Computed values

Task: estimate the r2SCAN meta-GGA result for TaFeSi (Pnma, #62) (remark: metallic, and in good metals electrons carry most of the heat).
Answer: B/G ratio 1.72, longitudinal speed of sound 5.68 km/s, transverse acoustic velocity 3.25 km/s, Debye velocity 3.61 km/s, Debye temperature (Θ$_{D}$) 450 K and minimum lattice thermal conductivity 1.2 W m-1 K-1

Q: What does r2SCAN meta-GGA give for Hf2N2Po (P42/nmc)?
A: The ΔE$_{f}$ is -1.53 eV/atom.

Task: estimate the r²SCAN+rVV10 result for the RuAl(110)–4H-type SiC(11$\bar{2}$0) interface.
Answer: equilibrium interface separation d$_{eq}$ 1.86 Å

Task: estimate the r²SCAN+rVV10 result for Au$_{2}$SnF$_{8}$ (P$\bar{1}$, #2) (at 300 K).
Answer: percentage ratio of third-order to harmonic forces under classical thermal sampling 18, four-phonon percentage of the total scattering rate of heat-carrying phonons 23 and coherences' conductivity κ$_{C}$ as a percentage of total lattice thermal conductivity 13

Q: What does r²SCAN+rVV10 shifted to the HSE06 gap give for BeIn2Cl4 (I-42m)?
A: The n$_{o}$(589 nm) is 2.24 and the refractive index n in the crystallographic c direction at λ = 589 nm is 1.91.

Q: What does r2SCAN meta-GGA give for La2Pt6Ge (C2/m)?
A: The EFG tensor eigenvalue V$_{zz}$ for Ge is -6.34 ×10²¹ V/m² and the EFG asymmetry (Ge) is 0.15.

Q: What does r²SCAN+D3(BJ) give for Sb$_{2}$SeTe$_{2}$ (C2/m, #12)?
A: The ΔE$_{f}$ is -0.18 eV/atom.

Task: estimate the r2SCAN meta-GGA result for RbLuZnO$_{3}$ (Cmcm, #63).
Answer: electron band mass 0.39 m_0

Q: What does r2SCAN meta-GGA give for Cs4K2CuSi2O8 (P42/mnm)?
A: The max. phonon frequency is 952 cm^-1, the phonon band centre is 306 cm^-1, the θ$_{D}$ (from mean phonon frequency) is 587 K, the largest gap in the phonon spectrum is 209 cm^-1, the phonon zero-point energy E$_{ZP}$ is 56.9 meV per atom and the specific heat capacity at constant volume c$_{V}$ (T = 298 K) is 0.395 kJ/(kg K).

Q: What does r²SCAN+rVV10 give for Tl$_{3}$Ac$_{2}$NpS$_{6}$ (C2/m, #12)?
A: The VB1–VB2 splitting in the spin channel of the VBM is 0.00 eV.

Task: estimate the r2SCAN meta-GGA result for MgPtIn$_{5}$ (P4/mmm, #123).
Answer: plasma energy ħω_p 6.69 eV, rms Fermi velocity ⟨v_F²⟩^(1/2) 10.2 ×10⁵ m/s, product of electrical resistivity ρ and carrier mean free path λ 12.0 ×10⁻¹⁶ Ω m², smallest principal plasma frequency 6.34 eV, Drude plasma energy (maximum over directions) 6.85 eV and resistivity–mean free path product along the best axis 11.7 ×10⁻¹⁶ Ω m²

Task: estimate the r2SCAN meta-GGA result for SrPtGeSi$_{2}$ (I4mm, #107).
Answer: interband ε$_{2}$ at 0.5 eV 49, interband ε$_{2}$ at 0.75 eV 55, interband ε$_{2}$ at 1 eV 36, interband ε$_{2}$ at 1.25 eV 32, interband ε$_{2}$ at 1.5 eV 18 and interband ε$_{2}$ at 2 eV 11

Q: What does r2SCAN meta-GGA give for Na$_{2}$Pd(SeO$_{4}$)$_{2}$ (P$\bar{1}$, #2)?
A: The B/G ratio is 2.26, the longitudinal speed of sound is 3.64 km/s, the transverse acoustic velocity is 1.92 km/s, the Debye velocity is 2.14 km/s, the Debye temperature (Θ$_{D}$) is 259 K and the minimum lattice thermal conductivity is 0.69 W m-1 K-1.

Q: What does r²SCAN+rVV10 give for (H$_{3}$O)$_{4}$(SO$_{4}$)$_{2}$·9H$_{2}$O (Cm, #8)?
A: The mean Bader basin volume V$_{Bader}$ of H is 1.5 Å^3, the mean Bader basin volume V$_{Bader}$ of S is 3.6 Å^3 and the mean Bader basin volume V$_{Bader}$ of O is 17.9 Å^3.

Task: estimate the r²SCAN with HSE06 band edges result for the point defect Si$_{\mathrm{Al}}$ in barium aluminum borate difluoride (P$\bar{6}$2c, #190) (in the growth that favours it most) (remark: further charges may be stable).
Answer: formation energy at the VBM for charge state +1 -3.91 eV, formation energy at the VBM for charge state 0 3.50 eV and formation energy at the VBM for charge state -1 9.00 eV

Q: What does r²SCAN + SOC give for negative charge carriers (e⁻) in Lu$_{4}$Hf$_{3}$O$_{12}$ (P$\bar{1}$, #2)?
A: The peak relaxation-time-normalized power factor at room temperature is 9.9 ×10¹⁰ W/(m K² s), the peak relaxation-time-normalized power factor at 600 K is 18 ×10¹⁰ W/(m K² s) and the peak relaxation-time-normalized power factor at 900 K is 21 ×10¹⁰ W/(m K² s).

Task: estimate the r²SCAN+D3(BJ)-ATM result for Sr$_{2}$Pd$_{2}$In$_{3}$(001) surface (C2/m, #12) (20.9 Å film).
Answer: work function 3.70 eV

Task: estimate the r²SCAN+U result for TlUCl$_{5}$ (C2/c, #15).
Answer: hole mass 2° off the a-axis 37 m_0 and hole effective mass along the b axis 40 m_0

Q: What does DFT (PBEsol) give for Ba$_{3}$BrCl$_{5}$ (Amm2, #38)?
A: The lowest optical-branch frequency at the BZ center (negative for an imaginary mode) is 29.74 cm^-1, the direction-averaged optical dielectric constant is 3.463 and the direction-averaged n(0) is 1.861.

Task: estimate the r2SCAN meta-GGA result for CsGa(SeO$_{3}$)$_{2}$ (C2/m, #12).
Answer: frequency ω of the strongest infrared-active mode 696 cm^-1, intensity of the strongest IR band 1202 km/mol, infrared intensity sum 5013 km/mol and highest LO frequency of the IR-active modes 855 cm^-1

Q: What does r²SCAN+SOC give for TiGaSb (P4/nmm, #129)?
A: The mean atomic volume is 19.3 Å3/atom.

Task: estimate the r²SCAN+U result for FePaGe2O8 (I-4m2).
Answer: shortest Ge–O distance 1.73 Å, shortest Fe–O distance 2.10 Å and shortest Pa–O distance 2.16 Å

Task: estimate the HSE06 hybrid DFT result for tetragonal lead titanium oxide.
Answer: calculated energy band gap 2.98 eV

Task: estimate the LDA+SOC result for Th2As2Se (P-3m1).
Answer: G$_{H}$ 18.43 GPa, VRH Young's modulus 51.75 GPa, elastic stiffness c11 108.2 GPa, elastic stiffness c12 79.60 GPa, elastic stiffness c13 77.50 GPa and elastic stiffness c33 124.4 GPa